With DFT-r2SCAN, we obtain for Bi2Al2Ca (space group P63/mmc) a unit cell volume of 304.1 Å³ and a number of formula units Z of 2.
Calculations on antifluorite magnesium stannide (space group Fm-3m) with r²SCANh yield a volume of the conventional unit cell of 307.4 Å³ and a number of atoms in the cell of 12.
With MS-B86bl, we obtain for CaK2Br4 (space group I4/mmm) a cell volume of 575.6 Å³, a number of atoms in the cell of 14 and a volume per atom of 41.11 Å³.
With DFT-PBEsol, we obtain for Au3Ba6As2P (space group Immm) a volume of the conventional unit cell of 712.1 Å³ and a number of atoms in the cell of 24.
Calculations on VSr2As2O9 (space group Cc) with PBE+U yield a unit cell volume of 762.2 Å³, a number of formula units Z of 4 and a volume per atom of 13.61 Å³.
With MACE-MPA-0 (machine-learned potential), we obtain for Fe4TaHf2Ge4 (space group Immm) a unit-cell volume of 323.1 Å³, a number of formula units Z of 2 and a volume per atom of 14.69 Å³.
Calculations on Sn2S3Te (space group P3m1) with DFT (LDA) yield a volume of the conventional unit cell (6 atoms) of 141.9 Å³ and a volume per atom of 23.65 Å³.
Calculations on T′-La2CuO4 (space group I4/mmm) with DFT-PBEsol yield a conventional cell volume (14 atoms) of 196.0 Å³ and a volume per atom of 14.00 Å³.
Calculations on GaZn2Ag8 (space group C2/m) with DFT-r2SCAN yield a unit-cell volume of 364.1 Å³ and a number of atoms in the cell of 22.
Calculations on Bi2Sb2Te5Se (space group Cm) with PBE+D3(BJ) yield a conventional cell volume of 634.3 Å³, a number of formula units Z of 2 and a volume per atom of 31.71 Å³.
Calculations on InYNa2Br6 (space group R3) with r²SCAN+rVV10 yield a cell volume V (hexagonal axes, Z = 3) of 964.2 Å³ and a volume per atom of 32.14 Å³.
With vdW-DF3-opt2, we obtain for Mo2SeS3 (space group P3m1) a volume of the unit cell of 110.2 Å³ and a number of formula units Z of 1.
With PBEsol+D3(BJ), we obtain for LaB4C4 (space group P-6m2) a conventional cell volume (9 atoms) of 113.5 Å³ and a volume per atom of 12.61 Å³.
Calculations on α-Sn (space group Fd-3m) with DFT-PBE yield a volume of the unit cell (8 atoms) of 298.2 Å³.
Calculations on NiAs-type CuSn with PET-OMat-S (machine-learned potential) yield a unit cell volume of 77.64 Å³ and a number of formula units Z of 2.
With DFT-r2SCAN, we obtain for Fe32AsS31 (space group P4mm) a volume of the conventional unit cell (64 atoms) of 1252 Å³ and a volume per atom of 19.57 Å³.
Calculations on WGeSi (space group Cm) with PET-OMat-S (machine-learned potential) yield a cell volume V (18 atoms) of 261.5 Å³.
With DFT-HSE06, we obtain for chalcopyrite ZnSiAs2 (space group I-42d) a conventional cell volume of 346.6 Å³ and a number of atoms in the cell of 16.
With SevenNet-0 (machine-learned potential), we obtain for ZnMgO2 (space group Cm) a unit cell volume of 295.5 Å³ and a number of formula units Z of 6.
Calculations on Pb3HgTe4 (space group Pm-3m) with PET-OMat-S (machine-learned potential) yield a volume of the unit cell (Z = 1) of 272.1 Å³.
Calculations on SiGe (space group Fmmm) with DFT-PBE yield a volume of the unit cell of 275.4 Å³ and a number of formula units Z of 8.
With MACE-MPA-0 (machine-learned potential), we obtain for BiNa4Sb3Se8 (space group R-3m) a conventional cell volume (hexagonal axes, Z = 3) of 1282 Å³.
With DFT-r2SCAN, we obtain for Al2Hf (space group Fd-3m) a unit cell volume of 410.6 Å³ and a number of formula units Z of 8.
With DFT-r2SCAN, we obtain for TaZr3N (space group Pm-3m) a unit cell volume of 90.67 Å³, a number of formula units Z of 1 and a volume per atom of 18.13 Å³.